Simulation summary

With r2SCAN+rVV10, we obtain for ZnCuAgGeTe4 [I-4] an isochoric heat capacity (50 K) of 89.6 J/(mol K), an isochoric heat capacity (100 K) of 151.2 J/(mol K), an isochoric heat capacity (200 K) of 184.8 J/(mol K), an isochoric heat capacity (298 K) of 192.8 J/(mol K), an isochoric heat capacity (600 K) of 197.6 J/(mol K) and an isochoric heat capacity (1000 K) of 199.2 J/(mol K). With r2SCAN meta-GGA, we obtain for Y2ScSbO7 [Imma] an isochoric heat capacity (50 K) of 29 J/(mol K), an isochoric heat capacity (100 K) of 85 J/(mol K), an isochoric heat capacity (200 K) of 167 J/(mol K), an isochoric heat capacity (298 K) of 210 J/(mol K), an isochoric heat capacity (600 K) of 254 J/(mol K) and an isochoric heat capacity (1000 K) of 267 J/(mol K).